DFT results

Q: What does DFT (PBEsol) give for Heusler AlTiCo2?
A: The total spin moment is 0.97 μB/formula unit.

Q: What does DFT (PBEsol) give for Ga2CrO4 [Fd-3m] (remark: not the ground state)?
A: The total spin moment is 0.00 μB/formula unit.

Q: What does r2SCAN+U give for Ti8O11 [C2/m]?
A: The total spin moment is 0.00 μB/formula unit.

Task: estimate the DFT (r2SCAN) result for Nb3N4 [I-43m].
Answer: magnetic moment 0.00 μB/formula unit

Q: What does DFT (r2SCAN) give for VK2F6 [Cmcm] (remark: another spin order may be lower)?
A: The total spin moment is 1.00 μB/formula unit.

Task: estimate the DFT (r2SCAN) result for Al3CoNb2 [Pmna].
Answer: total magnetic moment per formula unit 0.00 μB

Q: What does DFT (r2SCAN) give for Rb2Au3 [Immm]?
A: The total magnetic moment per formula unit is 0.00 μB.

Task: estimate the DFT (r2SCAN) result for ULi3O4 [Pmmm] (remark: another spin order may be lower).
Answer: net moment per formula unit 1.00 μB

Task: estimate the r2SCAN+U result for UO2 [Cmce].
Answer: magnetic moment per formula unit 0.00 μB

Task: estimate the DFT (r2SCAN) result for Cu2AgSe2 [P-42_1m].
Answer: magnetic moment per formula unit 0.00 μB

Q: What does DFT (r2SCAN) give for BeZnS2 [R3m]?
A: The magnetic moment is 0.00 μB/formula unit.

Task: estimate the DFT (r2SCAN) result for Ni8La16O33 [I-4].
Answer: total magnetic moment per formula unit 0.00 μB

Task: estimate the hybrid DFT (HSE06) result for Co2Al5 [P63/mmc].
Answer: total spin moment 0.00 μB/formula unit

Q: What does DFT (r2SCAN) give for Na2PdTeSe [Cmc21]?
A: The magnetic moment per formula unit is 0.00 μB.

Q: What does DFT (PBEsol) give for Co4N [P-43m] (remark: another spin order may be lower)?
A: The total magnetic moment is 4.08 μB per formula unit.

Task: estimate the DFT (r2SCAN) result for Cu9Na [P4/nmm].
Answer: net magnetic moment 0.00 μB/formula unit

Task: estimate the DFT (r2SCAN) result for cubic perovskite MgAgF3.
Answer: total magnetic moment 0.00 μB per formula unit

Task: estimate the BEEF-vdW result for PtY [P6_3/mmc].
Answer: total spin moment per formula unit 0.00 μB

Q: What does DFT (r2SCAN) give for MoNb2K2O9 [P1]?
A: The total spin moment is 0.00 μB/formula unit.

Task: estimate the hybrid DFT (HSE06) result for Li2AgI3 [Cmc21].
Answer: magnetic moment 0.00 μB/formula unit

Q: What does DFT (r2SCAN) give for Cr2H11N5 [P1]?
A: The total magnetic moment is 0.00 μB per formula unit.

Q: What does r2SCANh give for AuLi4Cl5 [P2/c]?
A: The total magnetic moment is 0.00 μB per formula unit.

Q: What does HSE06+D3 give for orthorhombic GeTe?
A: The net moment is 0.00 μB/formula unit.

Task: estimate the DFT (r2SCAN) result for NiCr2Cu3O6 [C2/m] (remark: another spin order may be lower).
Answer: magnetic moment 7.00 μB per formula unit

Q: What does DFT (r2SCAN) give for CoFe5V6 [Immm]?
A: The net moment is 1.53 μB/formula unit.

Q: What does DFT (r2SCAN) give for Tl3Tm [Pm-3m] (remark: 4f moments left out)?
A: The magnetic moment is 0.00 μB/formula unit.

Task: estimate the DFT (PBE) result for double perovskite NbCrSr2O6.
Answer: net magnetic moment 0.00 μB per formula unit

Task: estimate the r2SCAN+rVV10 result for Np2C [R-3m].
Answer: magnetic moment per formula unit 0.00 μB

Task: estimate the optB86b-vdW result for SiF4 [I-43m].
Answer: total magnetic moment 0.00 μB per formula unit

Task: estimate the DFT (r2SCAN) result for Th5PSe4 [I4/mmm].
Answer: magnetic moment 0.00 μB per formula unit

Task: estimate the r2SCAN+U result for Ca2TaVO6 [P21/m].
Answer: total spin moment 0.00 μB per formula unit

Task: estimate the DFT (r2SCAN) result for PaN2 [P1].
Answer: net moment 0.00 μB/formula unit